Calculations on BaTbAgS$_3$ (space group No. 12) with DFT (r2SCAN) yield a bulk elastic modulus of 61 GPa.
With DFT (r2SCAN), we obtain for Rb4Be3O5 (space group C2/c) an average electron effective mass of 0.46 m_0.